DFT results

At the PBE level, Hg₄Zn₄CuCo in Cmm2, no. 35 shows a conventional cell volume of 828.2 Å³ and a number of atoms in the cell of 40.

At the r2SCAN level, AuYRa₂O₆ in Fm-3m, no. 225 shows a cell volume V of 609.6 Å³ and a number of formula units Z of 4.

At the LDA level, PbB2O3F2 in P31m shows a volume of the unit cell (8 atoms) of 78.20 Å³ and a volume per atom of 9.775 Å³.

At the WC level, ZnNaSb in F-43m, no. 216 shows a unit-cell volume (Z = 4) of 294.7 Å³.